First-principles data

PBEsol+DMFT run on Fe3AlB4 [Pmmm] finished: electronic heat capacity coefficient γ = 51.648 mJ/(mol K²)
PBEsol+DMFT run on WMoSiGe3 [Amm2] finished: electronic heat capacity coefficient γ = 1.776 mJ/(mol K²)